Within r2SCAN+U, CaCrO(PO4) in C2/c (600 K) is found to have a 50% thermal conductivity accumulation frequency at 100 nm grain size of 150 cm-1 and a 90% thermal conductivity accumulation frequency at 100 nm grain size of 718 cm-1. MgAl2Se2S2 in R-3m (at 600 K) was studied in r2SCAN+rVV10, where its 50% thermal conductivity accumulation frequency at 100 nm grain size equals 86 cm-1 and its 90% thermal conductivity accumulation frequency at 100 nm grain size equals 140 cm-1. YMnAlO5 in Pbam (at 300 K) was studied in r2SCAN+U, where its 50% thermal conductivity accumulation frequency at 100 nm grain size equals 116 cm-1 and its 90% thermal conductivity accumulation frequency at 100 nm grain size equals 317 cm-1. double perovskite Ca2FeOsO6 in P2_1/c (300 K) was studied in r2SCAN+U, where its 50% thermal conductivity accumulation frequency at 100 nm grain size equals 86 cm-1 and its 90% thermal conductivity accumulation frequency at 100 nm grain size equals 225 cm-1. Within r2SCAN+rVV10, ordered Hg0.5Cd0.5Te in Cm (300 K) is found to have a 50% thermal conductivity accumulation frequency at 100 nm grain size of 29 cm-1 and a 90% thermal conductivity accumulation frequency at 100 nm grain size of 76 cm-1. Ba5Zn2(BO3)4F2 in C2/c (at 300 K) was studied in DFT-r2SCAN, where its 50% thermal conductivity accumulation frequency at 100 nm grain size equals 39 cm-1 and its 90% thermal conductivity accumulation frequency at 100 nm grain size equals 100 cm-1. BeSnP2 in I-42d (at 300 K) was studied in DFT-r2SCAN, where its 50% thermal conductivity accumulation frequency at 100 nm grain size equals 81 cm-1 and its 90% thermal conductivity accumulation frequency at 100 nm grain size equals 255 cm-1. LuN (lutetium nitride) in Fm-3m (600 K) was studied in DFT-r2SCAN, where its 50% thermal conductivity accumulation frequency at 100 nm grain size equals 128 cm-1 and its 90% thermal conductivity accumulation frequency at 100 nm grain size equals 387 cm-1. Within DFT-r2SCAN, KGdP4O12 in C2/c (300 K) is found to have a 50% thermal conductivity accumulation frequency at 100 nm grain size of 61 cm-1 and a 90% thermal conductivity accumulation frequency at 100 nm grain size of 475 cm-1. Within DFT-r2SCAN, CaMgGe in Pnma (300 K) is found to have a 50% thermal conductivity accumulation frequency at 100 nm grain size of 80 cm-1 and a 90% thermal conductivity accumulation frequency at 100 nm grain size of 148 cm-1. Within r2SCAN+U, Mn15O20Br6 in Fm-3m (600 K) (remark: These force constants put the top of the spectrum at 667 cm⁻¹, where frozen waves give 708, so the fit is doubtful) is found to have a 50% thermal conductivity accumulation frequency at 100 nm grain size of 58 cm-1 and a 90% thermal conductivity accumulation frequency at 100 nm grain size of 241 cm-1. BaSr2Te3 in P-3m1 (at 300 K) was studied in r2SCAN+rVV10, where its 50% thermal conductivity accumulation frequency at 100 nm grain size equals 62 cm-1 and its 90% thermal conductivity accumulation frequency at 100 nm grain size equals 92 cm-1. La2CoCrO6 in P2_1/c (600 K) was studied in r2SCAN+U, where its 50% thermal conductivity accumulation frequency at 100 nm grain size equals 72 cm-1 and its 90% thermal conductivity accumulation frequency at 100 nm grain size equals 319 cm-1. Ba4Mn3ZrO12 in R-3m (300 K) was studied in r2SCAN+U, where its 50% thermal conductivity accumulation frequency at 100 nm grain size equals 88 cm-1 and its 90% thermal conductivity accumulation frequency at 100 nm grain size equals 307 cm-1. Within DFT-r2SCAN, 33R-SiC in R3m (at 300 K) is found to have a 50% thermal conductivity accumulation frequency at 100 nm grain size of 299 cm-1 and a 90% thermal conductivity accumulation frequency at 100 nm grain size of 460 cm-1. Within DFT-r2SCAN, olivine-type Mg2SnS4 (300 K) is found to have a 50% thermal conductivity accumulation frequency at 100 nm grain size of 55 cm-1 and a 90% thermal conductivity accumulation frequency at 100 nm grain size of 158 cm-1. Within DFT-r2SCAN, Sc6TeO12 in R-3 (300 K) is found to have a 50% thermal conductivity accumulation frequency at 100 nm grain size of 95 cm-1 and a 90% thermal conductivity accumulation frequency at 100 nm grain size of 304 cm-1. Within r2SCAN+rVV10, Ca4SbNTe in Cmcm (at 300 K) is found to have a 50% thermal conductivity accumulation frequency at 100 nm grain size of 64 cm-1 and a 90% thermal conductivity accumulation frequency at 100 nm grain size of 253 cm-1. AgBiO2 in P2_1/m (600 K) was studied in r2SCAN+rVV10, where its 50% thermal conductivity accumulation frequency at 100 nm grain size equals 40 cm-1 and its 90% thermal conductivity accumulation frequency at 100 nm grain size equals 224 cm-1. Within DFT-r2SCAN, NdZnSbO in P4/nmm (600 K) is found to have a 50% thermal conductivity accumulation frequency at 100 nm grain size of 65 cm-1 and a 90% thermal conductivity accumulation frequency at 100 nm grain size of 377 cm-1. Within DFT-r2SCAN, NiGaCr4Se8 in F-43m (300 K) is found to have a 50% thermal conductivity accumulation frequency at 100 nm grain size of 66 cm-1 and a 90% thermal conductivity accumulation frequency at 100 nm grain size of 131 cm-1. Within DFT-r2SCAN, ZnPd2PtO6 in Cmmm (300 K) is found to have a 50% thermal conductivity accumulation frequency at 100 nm grain size of 120 cm-1 and a 90% thermal conductivity accumulation frequency at 100 nm grain size of 373 cm-1. BaAl4As2O12 in I4/m (600 K) was studied in DFT-r2SCAN, where its 50% thermal conductivity accumulation frequency at 100 nm grain size equals 131 cm-1 and its 90% thermal conductivity accumulation frequency at 100 nm grain size equals 368 cm-1. SrCaSn2Te4 in P2/m (300 K) was studied in r2SCAN+rVV10, where its 50% thermal conductivity accumulation frequency at 100 nm grain size equals 40 cm-1 and its 90% thermal conductivity accumulation frequency at 100 nm grain size equals 93 cm-1. Mg2ZnO3 in Cc (300 K) was studied in DFT-r2SCAN, where its 50% thermal conductivity accumulation frequency at 100 nm grain size equals 106 cm-1 and its 90% thermal conductivity accumulation frequency at 100 nm grain size equals 277 cm-1. Within DFT-r2SCAN, LaYO3 (lanthanum yttrium oxide) in P2_1/m (300 K) is found to have a 50% thermal conductivity accumulation frequency at 100 nm grain size of 72 cm-1 and a 90% thermal conductivity accumulation frequency at 100 nm grain size of 270 cm-1. Sr4BiNTe in I4mm (at 300 K) was studied in r2SCAN+rVV10, where its 50% thermal conductivity accumulation frequency at 100 nm grain size equals 52 cm-1 and its 90% thermal conductivity accumulation frequency at 100 nm grain size equals 326 cm-1. PrMnGeO5 in P-1 (300 K) was studied in r2SCAN+U, where its 50% thermal conductivity accumulation frequency at 100 nm grain size equals 72 cm-1 and its 90% thermal conductivity accumulation frequency at 100 nm grain size equals 281 cm-1. Within r2SCAN+rVV10, Ca2SnS4 in Pnma (300 K) is found to have a 50% thermal conductivity accumulation frequency at 100 nm grain size of 49 cm-1 and a 90% thermal conductivity accumulation frequency at 100 nm grain size of 139 cm-1. LaAgO3 in Pbcm (600 K) was studied in DFT-r2SCAN, where its 50% thermal conductivity accumulation frequency at 100 nm grain size equals 66 cm-1 and its 90% thermal conductivity accumulation frequency at 100 nm grain size equals 192 cm-1. Within DFT-r2SCAN, Rb2Pd3S4 in Fmmm (300 K) is found to have a 50% thermal conductivity accumulation frequency at 100 nm grain size of 89 cm-1 and a 90% thermal conductivity accumulation frequency at 100 nm grain size of 159 cm-1. Within r2SCAN+rVV10, ZnInGaTe2Se2 in P1 (600 K) is found to have a 50% thermal conductivity accumulation frequency at 100 nm grain size of 36 cm-1 and a 90% thermal conductivity accumulation frequency at 100 nm grain size of 68 cm-1.